When Sc₃HfGa₄ (space group #51) is calculated with r²SCAN, the total magnetic moment is 0.00 μB/formula unit.
We ran rev-vdW-DF2 on MnSbO₃ (space group #99) and found that its net moment per formula unit is 0.00 μB.